Calculated properties

LDA predicts that body-centered cubic potassium (K) (remark: doubtful) has a direction-averaged CLTE at 300 K of 62.81 ppm/K, a thermodynamic Grüneisen parameter γth at 300 K of 1.307, a Cp(300 K) of 27.17 J/(mol K) and an entropy at 298.15 K of 60.91 J/(mol K). In the lab, K (Im-3m) shows a linear thermal expansion coefficient of 83 10⁻⁶/K, a Grüneisen parameter of 1.34 (293 K, from expansion), a heat capacity of 29.16 J/(mol K) (298 K) and a standard entropy of 64.68 J/(mol K) (bcc, 298 K).

PBEsol predicts that Al2BP3 [Imm2, orthorhombic] has a direction-averaged CLTE at 300 K of 3.441 ppm/K, a thermodynamic Grüneisen parameter γth at 300 K of 0.573, a Cp(300 K) of 115.50 J/(mol K) and an entropy at 298.15 K of 107.46 J/(mol K).